DFT results

1. TlSc(SO4)2 (P-3m1): r²SCAN crystal density 3.84 g cm⁻³